DFT results

Co2FeSi (Fm-3m) was studied in DFT-HSE06, where its volume of the conventional unit cell equals 177.1 Å³, its number of formula units Z equals 4 and its volume per atom equals 11.07 Å³.
Sr₂YAgSe₄ (P2/m) was studied in PET-OMAD-S (machine-learned potential), where its volume of the conventional unit cell equals 209.7 Å³ and its number of formula units Z equals 1.
Within r2SCAN+rVV10, HgAl₂Cl₈ (C2/c) is found to have a volume of the conventional unit cell (44 atoms) of 1158 Å³.
rutile HfO₂ (P4₂/mnm) was studied in DFT-PBEsol, where its volume of the conventional unit cell equals 73.93 Å³ and its number of atoms in the cell equals 6.